Crystal, Space group, Case, Method, Remark, Result
BaIn4Se7, Pc, temperature: 300, Boltzmann equation in the hybrid HSE06, -, "orientationally averaged κph at T = 300 K from the BTE with HSE06 force constants 0.36 W/(m·K); lowest directional lattice thermal conductivity at 300 K from the Boltzmann transport equation with HSE06 0.33 W/(m·K); HSE06 Boltzmann-transport lattice thermal conductivity anisotropy (highest/lowest direction) at 300 K 1.26; mode-averaged relative phonon linewidth ⟨Γ/ω⟩ (HSE06 + BTE, 300 K) 3.32 %; coherence (tunnelling) conductivity normalised to total κL at 300 K (HSE06 + BTE) 32.47 %"
Mg2GaCr3S8, R-3m, temperature: 300, Boltzmann equation in the hybrid HSE06, without scattering by spins, orientationally averaged κph at T = 300 K from the BTE with HSE06 force constants 11.16 W/(m·K); lowest directional lattice thermal conductivity at 300 K from the Boltzmann transport equation with HSE06 10.67 W/(m·K); HSE06 Boltzmann-transport lattice thermal conductivity anisotropy (highest/lowest direction) at 300 K 1.07
Ga₄GeSb₂Te, I4̄, "temperature: 300, grain: 20", Boltzmann equation in the hybrid HSE06, -, "orientationally averaged κph at T = 300 K from the BTE with HSE06 force constants 12.99 W/(m·K); lowest directional lattice thermal conductivity at 300 K from the Boltzmann transport equation with HSE06 11.84 W/(m·K); HSE06 Boltzmann-transport lattice thermal conductivity anisotropy (highest/lowest direction) at 300 K 1.15; mode-averaged relative phonon linewidth ⟨Γ/ω⟩ (HSE06 + BTE, 300 K) 0.73 %; coherence (tunnelling) conductivity normalised to total κL at 300 K (HSE06 + BTE) 0.63 %; directionally averaged HSE06 κL at 300 K with 20 nm grains 2.68 W/(m·K)"
CsRbHfO₃, Pnma, temperature: 300, Boltzmann equation in the hybrid HSE06, -, "orientationally averaged κph at T = 300 K from the BTE with HSE06 force constants 1.18 W/(m·K); lowest directional lattice thermal conductivity at 300 K from the Boltzmann transport equation with HSE06 0.72 W/(m·K); HSE06 Boltzmann-transport lattice thermal conductivity anisotropy (highest/lowest direction) at 300 K 2.73; mode-averaged relative phonon linewidth ⟨Γ/ω⟩ (HSE06 + BTE, 300 K) 4.47 %; coherence (tunnelling) conductivity normalised to total κL at 300 K (HSE06 + BTE) 19.90 %"